Computed values

AlCaSiH [P3m1] (calculated at 300 K) was studied in DFT-r2SCAN, where its 3rd-order/2nd-order force ratio in percent for thermal displacements with classical statistics equals 19, its Γ_4ph as a percentage of Γ_total for heat-carrying phonons equals 14 and its coherence contribution to lattice thermal conductivity in percent equals 1. Within r2SCAN+U, FeZnSi2O6 [C2/c] (calculated at 300 K) is found to have a 3rd-order/2nd-order force ratio in percent for thermal displacements with classical statistics of 14, a Γ_4ph as a percentage of Γ_total for heat-carrying phonons of 7 and a coherence contribution to lattice thermal conductivity in percent of 10. ZnGa2GeN4 [I-42m] (at 600 K) was studied in DFT-r2SCAN, where its 3rd-order/2nd-order force ratio in percent for thermal displacements with classical statistics equals 20, its Γ_4ph as a percentage of Γ_total for heat-carrying phonons equals 8 and its coherence contribution to lattice thermal conductivity in percent equals 1. Within DFT-r2SCAN, CuLaO3 [Ama2] (calculated at 600 K) is found to have a 3rd-order/2nd-order force ratio in percent for thermal displacements with classical statistics of 22, a Γ_4ph as a percentage of Γ_total for heat-carrying phonons of 7 and a coherence contribution to lattice thermal conductivity in percent of 7. IrPSe [Pca21] (calculated at 600 K) was studied in DFT-r2SCAN, where its 3rd-order/2nd-order force ratio in percent for thermal displacements with classical statistics equals 13, its Γ_4ph as a percentage of Γ_total for heat-carrying phonons equals 5 and its coherence contribution to lattice thermal conductivity in percent equals 1. Within DFT-r2SCAN, Al3YN4 [Cm] (calculated at 300 K) is found to have a 3rd-order/2nd-order force ratio in percent for thermal displacements with classical statistics of 13, a Γ_4ph as a percentage of Γ_total for heat-carrying phonons of 2 and a coherence contribution to lattice thermal conductivity in percent of 0.00. ordered MgTe0.8Se0.2 [P3m1] (calculated at 300 K) was studied in r2SCAN+rVV10, where its 3rd-order/2nd-order force ratio in percent for thermal displacements with classical statistics equals 23, its Γ_4ph as a percentage of Γ_total for heat-carrying phonons equals 16 and its coherence contribution to lattice thermal conductivity in percent equals 2. Within DFT-r2SCAN, Ca(PF6)F [P-1] (at 300 K) is found to have a 3rd-order/2nd-order force ratio in percent for thermal displacements with classical statistics of 13.